Formula, Space group, Theory, Result
L12 Ag₃In, -, r2SCAN, unit cell volume 73.42 Å³; number of atoms in the cell 4; volume per atom 18.35 Å³
NbV₂O₇, "Pa3̄, #205", r2SCAN+U, unit cell volume 669.6 Å³; number of formula units Z 4
Ga₂Al₂AsP₃, "Fmm2, #42", GFN1-xTB (tight binding), unit cell volume 704.5 Å³; number of formula units Z 4
ZrPdSi, Pnma, r2SCAN, unit cell volume 196.9 Å³; number of atoms in the cell 12
Mn2O3, R-3, SevenNet-l3i5 (machine-learned potential), "unit cell volume (hexagonal axes, 240 atoms) 2512 Å³; volume per atom 10.47 Å³"
Sc2CoNiZn2, Pmma, PBEsol, unit cell volume 173.3 Å³; number of atoms in the cell 12
Sc₄GeAlC₂, "P6̄m2, #187", PBE, unit cell volume 137.6 Å³; number of formula units Z 1; volume per atom 17.20 Å³
TiNiIn, P63/mmc, LDA, unit cell volume (6 atoms) 88.58 Å³; volume per atom 14.76 Å³